When TiNb₂N₃ (space group #63) is calculated with DFT (r2SCAN), the unit cell volume is 246.8 Å³ and the number of formula units Z is 4. When ordered Hg₀.₂₅Zn₀.₇₅Se (space group #8) is calculated with SevenNet-0 (machine-learned potential), the volume of the unit cell (16 atoms) is 405.6 Å³.